Simulation summary

With r2SCAN meta-GGA, we obtain for chromatite (CaCrO4) a S_vib(50 K) of 7.8 J/(mol K), a S_vib(100 K) of 31.2 J/(mol K), a S_vib(200 K) of 80.4 J/(mol K), a S_vib(298 K) of 120.0 J/(mol K), a S_vib(600 K) of 206.4 J/(mol K) and a S_vib(1000 K) of 277.8 J/(mol K). Experimentally, it has a standard entropy of 134 J/(mol K) (298.15 K).
Calculations on FrNiAlF6 (space group Imma) with r2SCAN+U yield a S_vib(50 K) of 29.7 J/(mol K), a S_vib(100 K) of 74.7 J/(mol K), a S_vib(200 K) of 159.3 J/(mol K), a S_vib(298 K) of 226.8 J/(mol K), a S_vib(600 K) of 367.2 J/(mol K) and a S_vib(1000 K) of 477.9 J/(mol K).
With r2SCAN meta-GGA, we obtain for Li2CuP2O7 (space group C2/c) a S_vib(50 K) of 14 J/(mol K), a S_vib(100 K) of 47 J/(mol K), a S_vib(200 K) of 120 J/(mol K), a S_vib(298 K) of 188 J/(mol K), a S_vib(600 K) of 348 J/(mol K) and a S_vib(1000 K) of 486 J/(mol K).
Calculations on La3Si2O8Cl (space group C2/c) with r2SCAN meta-GGA yield a S_vib(50 K) of 28 J/(mol K), a S_vib(100 K) of 90 J/(mol K), a S_vib(200 K) of 207 J/(mol K), a S_vib(298 K) of 301 J/(mol K), a S_vib(600 K) of 504 J/(mol K) and a S_vib(1000 K) of 672 J/(mol K).